Calculated properties

CaCoGe3 (space group Cmmm) by r2SCAN => number of electrons in occupied 3d states per Co atom 8.0, centre of gravity of the occupied Co 3d states with respect to the Fermi energy -1.78 eV, number of electrons in occupied 4s states per Ge atom 1.5, centre of gravity of the occupied Ge 4s states with respect to the Fermi energy -8.69 eV, number of electrons in occupied 4p states per Ge atom 3.0, centre of gravity of the occupied Ge 4p states with respect to the Fermi energy -3.18 eV
monoclinic La2ZnIn2 intermetallic (space group No. 12) by r2SCAN => average Bader charge of La 1.29 e, average Bader charge of Zn -0.54 e, average Bader charge of In -1.02 e
FePt(001) on a PbS(100) substrate by r2SCAN+rVV10 => smallest cross-interface atomic separation 2.26 Å
Nb5Si3(100) on a Ta2Se(001) substrate by r2SCAN+rVV10 => work of separation (WoS) 1.29 J/m^2, smallest cross-interface atomic separation 2.51 Å, ΔΦ (film relative to the substrate) 0.636 eV
orthorhombic lithium lanthanum cobalt oxide (LiLa4CoO8) (space group No. 65) by r2SCAN with spin–orbit coupling => Co orbital moment for magnetization along the c axis 0.083 μ_B
Mg4Sb2O (space group I4/mmm) by r2SCAN => m*_DOS (electrons) 0.48 m₀, N_c at 300 K 8.4e+18 cm^-3, energy difference between the first and second conduction bands 1.69 eV, m_h* 0.37 m₀, hole density-of-states effective mass 1.2 m₀, 300 K effective density of valence-band states N_V 3.2e+19 cm^-3
monoclinic yttrium copper sulfide (YCu2S3) (space group No. 12) by r2SCAN => mean Y Bader volume 14.7 Å3, mean Cu Bader volume 12.6 Å3, mean S Bader volume 24.7 Å3
trigonal niobium tungsten titanium carbide (NbW3Ti2C3) (space group No. 156) by PBEsol => lowest zone-centre optic mode frequency (negative when imaginary) 58.06 cm^-1, phonon-limited basal-plane resistivity at 300 K 32.15 μΩ cm, phonon-limited electrical resistivity ρ_c at 300 K 29.80 μΩ cm, e-ph coupling constant 0.357, electron mean free path at 300 K 6.561 nm
tetragonal BaO2 (space group I4/mmm) by r2SCAN => in-plane electron effective mass m*_ab 0.44 m₀, electron effective mass along the c axis 1.6 m₀
monoclinic rubidium thallium plutonium oxide (Rb3Tl2PuO6) (space group No. 12) by r2SCAN => energy above the convex hull 57 meV/atom, cohesive energy (E_coh) 4.01 eV atom⁻¹, ρ_calc 6.94 g/cm^3, formation enthalpy with spin-orbit coupling -1.809 eV atom⁻¹
tetragonal InGaAlBN4 (space group No. 82) by PBEsol => calculated smallest valence-to-conduction band gap at the same k-point 1.880 eV
ScGe2(021) on an InGaZnO4(11-20) substrate by r2SCAN+rVV10 (remark: this method failed a lab check: work of separation) => work of separation (WoS) 1.40 J/m^2